[TM] Pt₄SiP (R3̄m): unit cell volume (hexagonal axes, Z = 3) = 274.9 Å³, volume per atom = 15.27 Å³
[SevenNet-l3i5 (machine-learned potential)] Ca2TiGeN4 (I-4): unit cell volume = 229.0 Å³, number of atoms in the cell = 16, volume per atom = 14.31 Å³
[PBE] Zr3Ir (I-42m): unit cell volume (32 atoms) = 666.9 Å³, volume per atom = 20.84 Å³
[HSE06] Ba2SmZrO6 (C2/m): unit cell volume (Z = 2) = 309.8 Å³, volume per atom = 15.49 Å³